1. CoGa₂RuY [I4̄m2]: r²SCAN spontaneous magnetization 0.009 T, spin polarization at EF -34 %
2. O₃VZn [P1̄]: r2SCAN+U spontaneous magnetization 0.22 T